Zr6Sn3C4 (space group P63/mmc) / r2SCAN / density: 7.10 g/cm^3 / decomposition energy ΔE<sub>d</sub> (compound minus competing phases): 40 meV per atom / atomisation energy per atom: 6.56 eV/atom / density of states at the Fermi level: 0.27 per eV per atom
glassy Ge<sub>25</sub>Se<sub>48</sub>Te<sub>27</sub> / r2SCAN+rVV10 (remark: a learned potential made the glass) / density: 4.56 g/cm^3
hexagonal Co<sub>7</sub>Mg<sub>2</sub>Sc<sub>10</sub>B<sub>16</sub> (space group P6/mmm) / r2SCAN / density: 4.47 g/cm^3 / decomposition energy ΔE<sub>d</sub> (compound minus competing phases): 120 meV per atom / atomisation energy per atom: 5.58 eV/atom / density of states at the Fermi level: 0.37 per eV per atom
tetragonal Al<sub>4</sub>Ag<sub>8</sub>Pr (space group I4/mmm) / r2SCAN / density: 7.93 g/cm^3 / decomposition energy ΔE<sub>d</sub> (compound minus competing phases): -7 meV per atom / density of states at the Fermi level: 0.34 per eV per atom
K2Mg3Te4 (space group C222) / r2SCAN+rVV10 / density: 3.59 g/cm^3 / decomposition energy ΔE<sub>d</sub> (compound minus competing phases): 23 meV per atom / atomisation energy per atom: 3.05 eV/atom
CsIr(SO4)2 (space group C2/m) / r2SCAN / density: 4.73 g/cm^3
orthorhombic AlCdCuTe<sub>3</sub> (space group C222<sub>1</sub>) / r2SCAN+rVV10 / density: 5.51 g/cm^3 / decomposition energy ΔE<sub>d</sub> (compound minus competing phases): 13 meV per atom / atomisation energy per atom: 3.20 eV/atom
rock salt NiO / r2SCAN+U / density: 6.74 g/cm^3 / decomposition energy ΔE<sub>d</sub> (compound minus competing phases): 30 meV per atom; vs expt.: density 6.67 g/cm³ (bunsenite)
cubic Al<sub>16</sub>Rh<sub>7</sub>Ti<sub>6</sub> (space group Fm-3m) / r2SCAN / density: 5.47 g/cm^3
orthorhombic LiGeO<sub>2</sub> (space group Pccn) / r2SCAN / density: 3.71 g/cm^3 / atomisation energy per atom: 4.67 eV/atom
monoclinic Al<sub>8</sub>Ta<sub>2</sub>W (space group C2/m) / r2SCAN / density: 7.420 g/cm^3 / average nearest-neighbor distance ⟨d<sub>NN</sub>⟩: 2.684 Å / a: 9.290 Å / unit-cell edge length b: 3.781 Å / c: 9.927 Å / cell angle beta (conventional cell): 102.1 deg
Cs2PdHg2Cl8 (space group C2/m) / r2SCAN+rVV10 / density: 4.686 g/cm^3 / average nearest-neighbor distance ⟨d<sub>NN</sub>⟩: 2.502 Å / a: 11.91 Å / unit-cell edge length b: 6.831 Å / c: 9.917 Å / cell angle beta (conventional cell): 111.8 deg
cubic Sc<sub>2</sub>MnO<sub>4</sub> (space group Fd-3m) / r2SCAN / density: 4.04 g/cm^3 / decomposition energy ΔE<sub>d</sub> (compound minus competing phases): 13 meV per atom / atomisation energy per atom: 6.52 eV/atom
monoclinic Au<sub>6</sub>Pd<sub>3</sub>Ni (space group C2/m) / r2SCAN / density: 16.08 g/cm^3 / atomisation energy per atom: 3.80 eV/atom / density of states at the Fermi level: 0.346 per eV per atom
tetragonal Co<sub>3</sub>CaAs<sub>8</sub>O<sub>16</sub> (space group P-4b2) / r2SCAN+U / density: 4.28 g/cm^3 / decomposition energy ΔE<sub>d</sub> (compound minus competing phases): 31 meV per atom
orthorhombic CoCa<sub>2</sub>O<sub>4</sub> (space group Immm) / r2SCAN+U / density: 4.24 g/cm^3